Formula	Symmetry	Functional	Remark	Magnetic moment [μB/formula unit]
NiPtBr6	No. 148	TASK	not the ground state	2.00
Lu2Mn3Ni14	No. 166	DFT-r2SCAN	-	17.51